Formula  Space group  System  experimental value  Functional  Remark  ε(0)
Ca$_{2}$LuTaO$_{6}$  Pc, No. 7  -  -  r2SCAN  -  22
CsLaNb2O7  P4/mmm  -  -  r2SCAN  -  88
Au3SnP7  P21/m  -  -  r2SCAN  -  21
BaCdAs$_{2}$O$_{7}$  P$\bar{1}$, No. 2  -  -  r2SCAN  -  10
ordered Ba$_{0.5}$Sr$_{0.5}$Zn$_{2}$O$_{3}$  C2/m, No. 12  -  -  r2SCAN  -  29
orthorhombic indium tungstate  -  -  -  r2SCAN  -  6
trigonal yttrium oxyfluoride  -  -  -  r2SCAN  -  12
K$_{2}$PdO$_{2}$  Immm, No. 71  -  -  r2SCAN  -  9
CaMn(CO3)2  R-3  -  -  r2SCAN+U, with HSE06's ε∞  -  9
SrHf(BO$_{3}$)$_{2}$  R$\bar{3}$, No. 148  -  -  r2SCAN  -  11
InAlO$_{3}$  R3m, No. 160  -  -  PBEsol  -  10
BaTaNbO$_{6}$  Cm, No. 8  ε_[001] = +0.75%, uniaxial  -  r2SCAN  -  15
Ca$_{2}$YAgS$_{4}$  P2/m, No. 10  -  -  r2SCAN  -  19
KInF$_{3}$  R3, No. 146  -  -  PBEsol  -  10
Mg$_{2}$GaVO$_{6}$  R3, No. 146  -  -  r2SCAN  -  20
silica  C222$_{1}$, No. 20  [100]–[010] shear strain: +3.6%  unstrained SiO2 (amorphous, vitreous silica): static permittivity 3.8 (293 K)  r2SCAN  -  4
Hf3Ni4Sb4  I-42m  -  -  r2SCAN  -  21
Rb$_{2}$BaThTe$_{4}$  P2/m, No. 10  -  -  PBEsol  -  12
SrGa2S4  Fddd  -  static permittivity 14 (orthorhombic)  HSE06  -  9
ordered Cd$_{0.6}$Mg$_{0.4}$Se$_{0.2}$Te$_{0.8}$  I$\bar{4}$m2, No. 119  -  -  PBEsol  doubtful  10